CaTiN2 (space group Pmmn) was studied in a calculation of effective masses (r2SCAN on HSE06's structure, without spin-orbit coupling), where its ⟨mh*⟩ equals 0.63 m_0, its electron effective mass for density of states calculations equals 1.14 m_0, its minimum directional electron effective mass equals 0.21 m_0, its splitting between the lowest and next conduction bands at the conduction band minimum equals 1.71 eV, its hole density-of-states effective mass (r2SCAN) equals 0.85 m_0 and its smallest principal effective mass of holes equals 0.45 m_0.

Within a calculation of effective masses (r2SCAN on HSE06's structure, without spin-orbit coupling), ZnInPS (space group Pca2_1) is found to have a ⟨mh*⟩ of 1.12 m_0, an electron effective mass for density of states calculations of 0.14 m_0, a minimum directional electron effective mass of 0.13 m_0, a heaviest principal electron mass of 0.16 m_0, a splitting between the lowest and next conduction bands at the conduction band minimum of 0.51 eV and a DOS effective mass md* for holes of 1.43 m_0.

Within r2SCAN, averaged at 300 K, shcherbinaite (V2O5) is found to have a ⟨mh*⟩ of 3.17 m_0.

LuCuS2 (space group Pnma) was studied in r2SCAN+D4, averaged at 300 K, where its ⟨mh*⟩ equals 1.08 m_0.